Computed values

monoclinic beta-MoO3
functional: r²SCAN
heat capacity at constant volume (50 K): 10.8 J/(mol K)
heat capacity at constant volume (100 K): 30.4 J/(mol K)
heat capacity at constant volume (200 K): 57.6 J/(mol K)
heat capacity at constant volume (298 K): 72.0 J/(mol K)
heat capacity at constant volume (600 K): 90.0 J/(mol K)
heat capacity at constant volume (1000 K): 96.0 J/(mol K)
observed: MoO3 (Pnma): heat capacity 75.03 J/(mol K) (298 K)

C10H10Br4MnN2 (C2/c)
functional: r²SCAN+rVV10
heat capacity at constant volume (50 K): 105 J/(mol K)
heat capacity at constant volume (100 K): 170 J/(mol K)
heat capacity at constant volume (200 K): 235 J/(mol K)
heat capacity at constant volume (298 K): 294 J/(mol K)
heat capacity at constant volume (600 K): 443 J/(mol K)
heat capacity at constant volume (1000 K): 540 J/(mol K)

Na3Cd2SbO6 (C2/m)
functional: r²SCAN
heat capacity at constant volume (50 K): 42 J/(mol K)
heat capacity at constant volume (100 K): 113 J/(mol K)
heat capacity at constant volume (200 K): 205 J/(mol K)
heat capacity at constant volume (298 K): 247 J/(mol K)
heat capacity at constant volume (600 K): 284 J/(mol K)
heat capacity at constant volume (1000 K): 294 J/(mol K)

MnAl2TeO8 (Cmmm)
functional: r²SCAN+U
heat capacity at constant volume (50 K): 10 J/(mol K)
heat capacity at constant volume (100 K): 49 J/(mol K)
heat capacity at constant volume (200 K): 139 J/(mol K)
heat capacity at constant volume (298 K): 199 J/(mol K)
heat capacity at constant volume (600 K): 266 J/(mol K)
heat capacity at constant volume (1000 K): 287 J/(mol K)

Ca2NiPtO6 (P21/c)
functional: r²SCAN+U
heat capacity at constant volume (50 K): 27 J/(mol K)
heat capacity at constant volume (100 K): 83 J/(mol K)
heat capacity at constant volume (200 K): 163 J/(mol K)
heat capacity at constant volume (298 K): 200 J/(mol K)
heat capacity at constant volume (600 K): 235 J/(mol K)
heat capacity at constant volume (1000 K): 244 J/(mol K)

tetragonal perovskite PbVO3
functional: r²SCAN+U
heat capacity at constant volume (50 K): 21.5 J/(mol K)
heat capacity at constant volume (100 K): 47.0 J/(mol K)
heat capacity at constant volume (200 K): 82.0 J/(mol K)
heat capacity at constant volume (298 K): 99.0 J/(mol K)
heat capacity at constant volume (600 K): 116.5 J/(mol K)
heat capacity at constant volume (1000 K): 121.5 J/(mol K)

LiGaBr4 (P21/c)
functional: r²SCAN+rVV10
heat capacity at constant volume (50 K): 69.0 J/(mol K)
heat capacity at constant volume (100 K): 106.8 J/(mol K)
heat capacity at constant volume (200 K): 134.4 J/(mol K)
heat capacity at constant volume (298 K): 142.2 J/(mol K)
heat capacity at constant volume (600 K): 147.6 J/(mol K)
heat capacity at constant volume (1000 K): 148.8 J/(mol K)

Na4WO5 (P-1)
functional: r²SCAN
heat capacity at constant volume (50 K): 29 J/(mol K)
heat capacity at constant volume (100 K): 84 J/(mol K)
heat capacity at constant volume (200 K): 162 J/(mol K)
heat capacity at constant volume (298 K): 198 J/(mol K)
heat capacity at constant volume (600 K): 234 J/(mol K)
heat capacity at constant volume (1000 K): 244 J/(mol K)